Simulation summary

Na2MnHfS4 (space group P2/m); r²SCAN; me* 0.61 mₑ
Se2 Zr1 (space group P6₃mc), ultrathin sheet, 2 ML; HSE06+D3; me* 0.38 mₑ
Hf1 Pb2 S4 (space group Pbam); mBEEF; me* 0.60 mₑ
Lu5 O12 Re2 (space group C2/m); r²SCAN; me* 1.10 mₑ
Ca3 O14 Si4 Ti2 (space group C2/c); r²SCAN+U; me* 5.40 mₑ
Cl12 Cu1 Mg5 (space group C2/m); r²SCAN+rVV10; me* 23.00 mₑ
TiZr3S4Se4 (space group P3m1); EV93; me* 0.61 mₑ
Bi2 Ca4 S1 (space group I4/mmm); r²SCAN+rVV10; me* 0.38 mₑ
ordered LiTaSe₀.₅S₁.₅ (space group P3m1); optB88-vdW; me* 0.50 mₑ
Ag3 F6 In1 (space group P2₁/c); r²SCAN; me* 0.46 mₑ
O4 Pb3 (space group P4₂/mbc), -3.6% [110] uniaxial strain; optB88-vdW; me* 0.34 mₑ
InMnGaF6 (space group P312); PBEsol+U; me* 0.51 mₑ